[r²SCAN+rVV10] intermetallic ThWSn2 [No. 62]: net magnetic moment per formula unit = 0.00 μB